[r2SCAN meta-GGA] Ag₂CsTe₂ (Pnma): net magnetic moment = 0.00 μB/formula unit
[r2SCAN meta-GGA] Au₂Ca₂O₇ (Imma): net magnetic moment = 0.00 μB per formula unit
[r²SCAN+rVV10] Rb3As2Cl9 (P-3m1): M_tot = 0.00 μB per formula unit
[LDA (VWN)] Co₅Zr (F4̄3m): total spin moment = 6.10 μB/formula unit